Q: What does r²SCAN give for monoclinic Ti6CS2 in C2/m, #12?
A: The shear modulus G is 89.2 GPa, the Young's modulus E is 226 GPa, the Poisson's coefficient ν is 0.26, the ρ is 4.86 g cm⁻³, the bulk modulus −V(∂P/∂V) is 158 GPa and the universal elastic anisotropy index is 0.71.

Q: What does r²SCAN give for orthorhombic AgAuSe (silver gold selenide) in Cmcm, #63?
A: The shear modulus G is 10.7 GPa, the Young's modulus E is 29.1 GPa, the Poisson's coefficient ν is 0.36, the ρ is 8.92 g cm⁻³, the bulk modulus −V(∂P/∂V) is 31.1 GPa and the universal elastic anisotropy index is 0.91.

Task: estimate the r²SCAN result for rhombohedral Li6MoO6 (lithium molybdenum oxide) in R-3, #148.
Answer: shear modulus G 47 GPa and Young's modulus E 117 GPa

Task: estimate the r²SCAN result for hexagonal Y-Ag-Al-Sn compound Y3AgAl3Sn2 in P-62m, #189.
Answer: shear modulus G 41.2 GPa, Young's modulus E 105 GPa, Poisson's coefficient ν 0.27, ρ 5.68 g cm⁻³, bulk modulus −V(∂P/∂V) 76.9 GPa and universal elastic anisotropy index 0.59

Q: What does r2SCAN+rVV10 give for orthorhombic BaB2Se4 in Cccm, #66?
A: The shear modulus G is 19.3 GPa, the Young's modulus E is 49.8 GPa, the Poisson's coefficient ν is 0.29, the ρ is 4.63 g cm⁻³, the bulk modulus −V(∂P/∂V) is 37.2 GPa and the universal elastic anisotropy index is 1.4.

Q: What does r2SCAN+rVV10 give for cubic Cs3Sb in Fm-3m?
A: The shear modulus G is 5.7 GPa, the Young's modulus E is 15.1 GPa, the Poisson's coefficient ν is 0.31, the ρ is 4.61 g cm⁻³, the bulk modulus −V(∂P/∂V) is 13.4 GPa and the universal elastic anisotropy index is 8.5.
Measurements on it find a density of 4.4 g/cm³ (cubic).

Task: estimate the r²SCAN result for tetragonal Mn-Sn compound Mn5Sn7 in I4mm, #107.
Answer: shear modulus G 31.9 GPa, Young's modulus E 80.0 GPa, Poisson's coefficient ν 0.25, ρ 7.20 g cm⁻³, bulk modulus −V(∂P/∂V) 54.0 GPa and universal elastic anisotropy index 0.19

Q: What does r²SCAN give for SrLa5Sn3 in P63/mcm?
A: The shear modulus G is 24.8 GPa, the Young's modulus E is 63.0 GPa, the Poisson's coefficient ν is 0.27, the ρ is 6.38 g cm⁻³, the bulk modulus −V(∂P/∂V) is 45.3 GPa and the universal elastic anisotropy index is 0.31.